| Compound | Symmetry | Functional | ε′(633 nm) | Imaginary permittivity ε″ at 633 nm |
|---|---|---|---|---|
| Sr2PdPt3Si4 | P-4m2 | DFT-r2SCAN | -9.9 | 13 |
| ScLuO2 | R-3m, no. 166 | DFT-r2SCAN | -2.9 | 8.5 |
| Al8AuRh2 | C2/m, no. 12 | DFT-r2SCAN | 4.7 | 22 |
| Al12Pd6Ca | R-3m, no. 166 | DFT-r2SCAN | 2.8 | 32 |
| SrCuP2 | Cmcm | DFT-r2SCAN | 0.42 | 5.4 |
| InSr2Ba | Immm, no. 71 | DFT-r2SCAN | -4.4 | 7.8 |
| ZrCoPdAl | F-43m | DFT-r2SCAN | 9.4 | 17 |
| Hf4BTe5 | C2/m, no. 12 | r2SCAN+rVV10 | 6.1 | 9.1 |
| GaMo3Ti4 | Pmmm, no. 47 | DFT-r2SCAN | -1.1 | 29 |
| AlZnZr2 | P4/mmm, no. 123 | DFT-r2SCAN | -0.47 | 16 |
| ScPt3Ga2 | P63/mmc | DFT-r2SCAN | -0.20 | 12 |
| Ag2LaGeSi | I4mm, no. 107 | DFT-r2SCAN | 4.3 | 14 |
| Ti2Ru5AlB2 | P4/mbm | DFT-r2SCAN | 14 | 25 |
| RhTa2C | R-3m, no. 166 | DFT-r2SCAN | 2.9 | 23 |
| CuRh2Zr | P4/mmm, no. 123 | DFT-r2SCAN | 23 | 26 |
| Zr2BBr2 | R-3m, no. 166 | r2SCAN+rVV10 | 3.1 | 4.5 |
| Bi4In3Mg4 | Immm, no. 71 | r2SCAN+rVV10 | 0.43 | 30 |